First-principles data

At the r2SCAN+U level, K$_{4}$CoO$_{4}$ in P4$_{2}$/nmc shows a mean on site force constant (K) of 47 N/m, a mean on site force constant (Co) of 429 N/m and a mean on site force constant (O) of 140 N/m.
According to r2SCAN, Gd2ZnO4 in C2/m has a magnetic moment of 0.00 μB/atom.